Formula  Symmetry  Theory  Remark  Result
Hf5Ge3N  P63/mcm  DFT-r2SCAN  -  magnetic moment 0.00 μB/formula unit
FeNiO3  R-3  DFT-r2SCAN  -  total spin moment 2.0 μB/formula unit
sodium hexafluoroyttrate  P21/c  DFT-PBE  -  net magnetic moment per f.u. 0.00 μ_B
LiAgPbMnCl6  R3  HISS  another spin order may be lower  net moment per formula unit 5.0 μB
Re6Fe6AlGa3  Fmm2  optPBE-vdW  another spin order may be lower  total magnetic moment 12.25 μB/formula unit
Mg4Ti4B6O5  P-3m1  DFT-PBE  -  total magnetic moment 0.00 μB per formula unit
Li18ZnNi3Mn4(CO3)8F18  P-1  DFT-r2SCAN  the magnetic order is undecided  magnetic moment 14.00 μB per formula unit
RbPb2Cl5  I4/mcm  r2SCAN+rVV10  -  magnetic moment per formula unit 0.00 μB
YSn3As4  R-3m  DFT-r2SCAN  -  magnetic moment 0.00 μB/formula unit
silver chromium disulfide  R3m  PBE+rVV10L+U  other calculations of this phase find no net moment  net magnetic moment 3.0 μB/formula unit
La2Ni3MnSi4  P-4m2  MS-B86bl  another spin order may be lower  magnetic moment per formula unit 2.93 μB
CrFeB  Pnma  DFT-r2SCAN  -  magnetic moment 2.84 μB/formula unit